Simulation summary

- KAm2NbO6 in C2/m: r2SCAN calculated VBM–CBM gap 0.53 eV
- GdMn2Si2 in I4/mmm, (100) surface, 3.9 Å film: HSE03 E_vac − EF 4.02 eV
- Y3Pd4Zn2 in C2/m: r2SCAN formation enthalpy -0.78 eV/atom
- LaZnSbO in P4/nmm, electrons in the conduction band: r2SCAN + spin-orbit coupling (remark: The undoped crystal's own electrons and holes change the coefficient by 10 μV/K or more up to 10¹⁹ per cm³ at 300 K, up to 10¹⁹ at 600 K and up to 10²⁰ at 900 K, and the second set's often at heavier doping and lower temperature too. Those values hang on the gap, and on giving electrons and holes the same relaxation time. r2SCAN can close a real gap. HSE06 gives these bands a gap of 0.36 eV) maximum power factor divided by relaxation time at 600 K with a Seebeck coefficient magnitude of at least 100 μV/K 7.8 ×10¹⁰ W/(m K² s)